We ran r2SCAN+rVV10 on Sr2CaIn2Bi4 [C2/m] and found that its N(E_F) is 0.25 per eV per atom.
When strontium calcium uranium arsenide (Sr2CaUAs4) [P2/m, monoclinic] is calculated with r2SCAN+rVV10, the N(E_F) is 0.24 per eV per atom.